Computed values

non-crystalline Hf–Si–O (31.3 at.% Hf, 2 at.% Si and 66.7 at.% O)
functional: r²SCAN
remark: a learned potential made the glass
total dielectric constant (electronic + ionic): 16.919

MoRu3 (P-6m2)
functional: PBEsol+DMFT at 600 K with a fixed double counting, paramagnetic
paramagnetic DMFT band gap: 0.0 eV
DMFT quasiparticle mass enhancement m*/mb: 1.14
Sommerfeld constant per formula unit calculated within DMFT: 11.2 mJ/(mol K²)
instantaneous on-site magnetic moment m_inst (DMFT): 1.764 μ_B
local magnetic moment at long times in dynamical mean-field theory: 0.10 μ_B

CaPdGeO5 (C2/c)
functional: r²SCAN+SOC
spin-orbit-induced spin splitting in the valence band: 0.00 meV
spin-splitting parameter α of the valence band: 0.00 eV Å
spin-splitting energy ΔE (CB): 0.00 meV
spin-splitting parameter α of the conduction band: 0.00 eV Å

SrCu2O2 (100) covered by WN (0001)
functional: r²SCAN+rVV10
remark: this method failed a lab check: work of separation
interface separation energy: 2.64 J m⁻²